First-principles data

AlCuZr2 (P4/mmm, No. 123)
functional: r²SCAN
hyperbolic bandwidth: 0.00 eV
avg. Im ε_inter for λ from 800 to 2500 nm: 41